Calculated properties

Q: What does DFT (r2SCAN) give for K$_2$Cd$_2$IrO$_6$ (C2/m)?
A: The largest spin moment within a sphere is 1.11 μB.

Task: estimate the r²SCAN+D3(BJ)-ATM result for Fr$_2$HfF$_6$ (P$\bar{3}$m1).
Answer: lowest optical phonon at the zone centre (negative if imaginary) 45.16 cm⁻¹, mean electronic relative permittivity 2.338, long-wavelength refractive index (mean over directions) 1.529 and birefringence (extraordinary less ordinary index) -0.027